B20 CrSi, -4.5% uniaxial strain along [110]
functional: DFT-PBEsol
DOS within ~0.2 eV of EF: 1.047 states/eV per atom
strain energy: 27.68 meV per atom
σ_uniaxial (tensile > 0): -16.51 GPa

Y₂Ga₃Ge (yttrium gallium germanide) (Pmm2)
functional: DFT-r2SCAN
mass per unit volume: 6.19 g/cm³

CsRbMgCd2Te4 (Ima2), (321) surface
functional: r²SCAN+rVV10
γ_surf: 0.33 J/m²

Th-Hf-Fe compound ThHf₂Fe₉ (R3̄m)
functional: DFT-PBEsol
average transport spin polarization P (phonon scattering only): 22 %
largest phonon-limited transport spin polarisation along any direction: 22 %
magnitude of the mean phonon-limited current spin polarization: 22 %
phonon contribution to the resistivity at T = 300 K along the best-conducting axis: 50.40 micro-ohm cm

In(OH)₃ (R3̄)
functional: DFT-r2SCAN
1s orbital population per H atom (occupied states): 0.3
barycentre of the filled part of the H 1s band referenced to the valence band edge Ev: -5.04 eV

Au₇P₁₀I (P3̄1m)
functional: r²SCAN shifted to the HSE06 gap
long-wavelength index of refraction: 3.62
ion-clamped dielectric constant: 13.1
RI at 589 nm: 4.34
Δn (long-wavelength limit): 0.404
birefringence at 589 nm: 0.807
direct-transition absorption onset at α = 1 × 10⁴ cm⁻¹: 1.17 eV

MoSe2 on GeSe
functional: HSE06 with r²SCAN's spin-orbit shift
computed energy gap of the bottom layer: 1.82 eV
computed energy gap of the top layer: 1.79 eV

CaAu₃Si (calcium gold silicide) (P4/nmm)
functional: DFT-r2SCAN
DOS at EF: 0.41 per eV per atom